| compound | space group | functional | conventional cell volume [Å³] | number of formula units Z |
|---|---|---|---|---|
| Hf2FeKO6 | Pmmm | PET-OMat-S (machine-learned potential) | 145.2 | 1 |
| AlSbO4 | P2/c | r²SCAN | 119.9 | 2 |